BiRb2ScTe4 [P2/m, no. 10] by r2SCAN+rVV10 -> electron density of states mass 1.6 m_e, effective density of conduction states at 300 K 5.2e+19 per cm³, distance to the next conduction band 0.09 eV, hole mass 1.4 m_e, hole density of states mass 2.2 m_e, effective density of valence states at 300 K 8e+19 per cm³
CuNaNpTe3 [Cmcm, no. 63] by r2SCAN+rVV10 -> electron density of states mass 3.9 m_e, effective density of conduction states at 300 K 1.9e+20 per cm³, distance to the next conduction band of its spin 0.01 eV, hole mass 1.6 m_e, hole density of states mass 2.1 m_e, effective density of valence states at 300 K 7.6e+19 per cm³
As2Bi24O41 [P222, no. 16] by r²SCAN -> electron density of states mass 1.2 m_e, effective density of conduction states at 300 K 3.3e+19 per cm³, distance to the next conduction band 0.12 eV, hole mass 1.6 m_e, hole density of states mass 3.2 m_e, effective density of valence states at 300 K 1.4e+20 per cm³
Br2ClCs4H [P2/m, no. 10] by r2SCAN+rVV10 -> electron density of states mass 1.1 m_e, effective density of conduction states at 300 K 2.9e+19 per cm³, distance to the next conduction band 0.00 eV, hole mass 11 m_e, hole density of states mass 8.8 m_e, effective density of valence states at 300 K 6.6e+20 per cm³